Computed values

Calculations on Y4SnSbS2 (P2/m, monoclinic) with r2SCAN yield a cell volume (8 atoms) of 204.8 Å³.
Calculations on ZrFe6Sn6 (P6/mmm, hexagonal) with PBE yield a cell volume (Z = 1) of 222.7 Å³ and a volume per atom of 17.13 Å³.
Calculations on Sc3Zr (Cmmm, orthorhombic) with BLYP yield a cell volume of 195.2 Å³, a number of atoms in the cell of 8 and a volume per atom of 24.39 Å³.
With r2SCAN, we obtain for CeIr2Ge2 (P4/nmm, tetragonal) a cell volume (Z = 2) of 182.4 Å³.